| formula | space group | functional | result |
|---|---|---|---|
| Co2Hf3Zn3 | P-62m, no. 189 | DFT-r2SCAN | states at the Fermi level per eV per atom of its element (Hf 5d) 0.84; states at the Fermi level per eV per atom of its element (Co 3d) 0.46; states at the Fermi level per eV per atom of its element (Zn 3d) 0.015 |
| AuSn | P21/m, no. 11 | DFT-r2SCAN | states at the Fermi level per eV per atom of its element (Au 5d) 0.10; states at the Fermi level per eV per atom of its element (Sn 5s) 0.098; states at the Fermi level per eV per atom of its element (Sn 5p) 0.48 |
| Al3Pt4Sc2 | Cmce, no. 64 | DFT-r2SCAN | states at the Fermi level per eV per atom of its element (Sc 3d) 0.73; states at the Fermi level per eV per atom of its element (Pt 5d) 0.15; states at the Fermi level per eV per atom of its element (Al 3p) 0.29 |
| Au6Mg2Sn | C2/m, no. 12 | DFT-r2SCAN | states at the Fermi level per eV per atom of its element (Au 5d) 0.064; states at the Fermi level per eV per atom of its element (Sn 5s) 0.083; states at the Fermi level per eV per atom of its element (Sn 5p) 0.48 |
| Ca2SbS | R-3m | r²SCAN+rVV10 | states at the Fermi level per eV per atom of its element (Ca 3d) 0.15; states at the Fermi level per eV per atom of its element (Sb 5s) 0.006; states at the Fermi level per eV per atom of its element (Sb 5p) 1.13; states at the Fermi level per eV per atom of its element (S 3p) 0.009 |
| CoO4Pd | P21/c, no. 14 | r²SCAN+U | states at the Fermi level per eV per atom of its element (Co 3d) 0.60; states at the Fermi level per eV per atom of its element (Pd 4d) 0.39; states at the Fermi level per eV per atom of its element (O 2p) 0.46 |
| Mg3Pt | P63cm, no. 185 | DFT-r2SCAN | states at the Fermi level per eV per atom of its element (Pt 5d) 0.16 |
| PdTi6N4 | Cmcm | DFT-r2SCAN | states at the Fermi level per eV per atom of its element (Pd 4d) 0.24; states at the Fermi level per eV per atom of its element (Ti 3d) 0.65; states at the Fermi level per eV per atom of its element (N 2p) 0.064 |
| Ce2N2Ni | I4/mmm, no. 139 | DFT-r2SCAN | states at the Fermi level per eV per atom of its element (Ce 5d) 0.14; states at the Fermi level per eV per atom of its element (Ce 4f) 1.27; states at the Fermi level per eV per atom of its element (Ni 3d) 0.22; states at the Fermi level per eV per atom of its element (N 2p) 0.032 |
| As2GaNi5 | Immm, no. 71 | DFT-r2SCAN | states at the Fermi level per eV per atom of its element (Ni 3d) 0.78; states at the Fermi level per eV per atom of its element (Ga 4s) 0.080; states at the Fermi level per eV per atom of its element (Ga 4p) 0.23; states at the Fermi level per eV per atom of its element (As 4s) 0.063; states at the Fermi level per eV per atom of its element (As 4p) 0.43 |
| Au4Ga2SnSr | R-3m, no. 166 | DFT-r2SCAN | states at the Fermi level per eV per atom of its element (Sr 4d) 0.27; states at the Fermi level per eV per atom of its element (Au 5d) 0.066; states at the Fermi level per eV per atom of its element (Ga 4s) 0.069; states at the Fermi level per eV per atom of its element (Ga 4p) 0.40; states at the Fermi level per eV per atom of its element (Sn 5s) 0.046; states at the Fermi level per eV per atom of its element (Sn 5p) 0.39 |
| B10IrSr2 | Pbam, no. 55 | DFT-r2SCAN | states at the Fermi level per eV per atom of its element (Sr 4d) 0.10; states at the Fermi level per eV per atom of its element (Ir 5d) 0.44; states at the Fermi level per eV per atom of its element (B 2p) 0.17 |